First-principles data

At the r²SCAN+rVV10 level, C16H20N4O4 (P-1) shows a modulus of rigidity (G) of 4.8 GPa, a Young's modulus (Y) of 12.8 GPa, a Poisson ratio of 0.35, a density ρ of 1.39 g/cm³, a B of 10.3 GPa and a Ranganathan–Ostoja-Starzewski anisotropy index of 6.8.

At the DFT-r2SCAN level, MnRu2Ga3 (P-3m1) shows a modulus of rigidity (G) of 76 GPa and a Young's modulus (Y) of 200 GPa.

At the DFT-r2SCAN level, BiCu(PO4)2 (P2_1/m) shows a modulus of rigidity (G) of 24.1 GPa, a Young's modulus (Y) of 56.3 GPa, a Poisson ratio of 0.17, a density ρ of 4.96 g/cm³, a B of 17.9 GPa and a Ranganathan–Ostoja-Starzewski anisotropy index of 2.7.

At the DFT-r2SCAN level, Ba3Rh2O9 (R-3c) shows a modulus of rigidity (G) of 35.4 GPa, a Young's modulus (Y) of 92.7 GPa, a Poisson ratio of 0.31, a density ρ of 6.31 g/cm³, a B of 78.7 GPa and a Ranganathan–Ostoja-Starzewski anisotropy index of 0.69.